DFT results

r2SCAN gives rock-salt calcium oxide a unit-cell volume of 110.2 Å³ and a number of atoms in the cell of 8.

PBEsol predicts that HgAg2SiSeTe3 in Cm, no. 8 has a cell volume (16 atoms) of 463.9 Å³.